K6SBr2Cl2 [C2/m] | r2SCAN+rVV10 | abs(C$_Q$) for Br: 8.90 MHz | highest pure quadrupole resonance frequency of bromine: 4.89 MHz | main component V$_{zz}$ of the EFG tensor at Cl: 0.76 ×10²¹ V/m² | electric field gradient asymmetry η at the chlorine nucleus: 0.13 | abs(C$_Q$) for Cl: 1.50 MHz | highest pure quadrupole resonance frequency of chlorine: 0.751 MHz
Bi$_2$(SO$_4$)(TeO$_3$)$_2$ [No. 15], free carriers (electrons) | HSE06+SOC | peak relaxation-time-normalized power factor at 300 K: 7.4 ×10¹⁰ W/(m K² s) | peak relaxation-time-normalized power factor at 600 K: 10 ×10¹⁰ W/(m K² s) | peak relaxation-time-normalized power factor at 900 K: 10 ×10¹⁰ W/(m K² s)
Ga2AsSb [Pmm2] | PBEsol | frequency of the lowest Γ-point optical mode (negative values denote imaginary frequencies): 45.49 1/cm | mean κ$_{lat}$ (T = 300 K): 15.06 W/m-K | average κ$_L$ at 300 K (isotopically pure): 15.28 W/m-K
LiCoF$_4$ [No. 14] | HSE06 | calculated minimum direct band gap: 4.42 eV
BaAg$_2$SnTe$_4$ [No. 23] | HSE06 | heat of formation: -0.68 eV per atom
GdNi$_3$Al$_9$ [No. 155] | r²SCAN | number of electrons per f.u. not assigned to any atom: 0.54
CrGa$_4$ [No. 229], (100) face, top layer half a plane of Cr, then 4 Ga | r²SCAN | surface energy γ: 1.85 J/m²
LaScIn$_2$O$_6$ [No. 148], [11-20] axis strained uniaxially by -0.8% | r²SCAN | lattice parameter a: 5.530 Å | unit-cell parameter c: 17.20 Å | mass per unit volume: 5.604 g cm⁻³ | avg. NN distance r$_{NN}$: 2.147 Å | shortest In–X distance (X in the first shell): 2.108 Å | maximum first-shell bond length around indium: 2.304 Å
Ca$_6$BiSb$_3$ [No. 36] | r2SCAN+rVV10 | closest Ca–Bi contact distance: 3.02 Å | closest Ca–Sb contact distance: 3.09 Å
Ti2TaVC4 [P2/m] | r²SCAN | magnitude of m$_s$(V) with SOC: 0.29 Bohr magnetons | net spin moment with SOC: 0.37 μB per formula unit
InSb$_3$ [No. 63] | r2SCAN+rVV10 | Sb 5p-band center vs. E$_F$ (occupied states): -2.82 eV
ZnInGaTe$_2$Se$_2$ [No. 1], T/K = 300 | r2SCAN+rVV10 | phonon frequency below which 50% of the heat is carried for a grain size of 100 nm: 39 1/cm | phonon frequency below which 90% of the heat is carried for a grain size of 100 nm: 71 1/cm
MgMn$_2$S$_4$ [No. 10] | r²SCAN | conduction-band density-of-states effective mass: 6.8 m_0 | effective density of states at the conduction band edge at 300 K: 4.4e+20 cm^-3 | CB1–CB2 separation within the CBM spin channel: 0.44 eV | effective hole mass: 1.2 m_0 | m$_h$* (DOS): 3.9 m_0 | N$_v$ at 300 K: 1.9e+20 cm^-3
Ni2Fe3Nb(PO4)6 [R3] | r2SCAN+U | ab-plane hole mass: 2.7 m_0 | hole effective mass along the c axis: 45 m_0
Mn$_3$Rh$_{13}$ [No. 38] | r²SCAN | volume per atom: 13.7 A^3/atom
Fr$_2$Mn$_3$S$_4$ [No. 72] | r2SCAN+rVV10 | calculated band gap E$_g$: 2.27 eV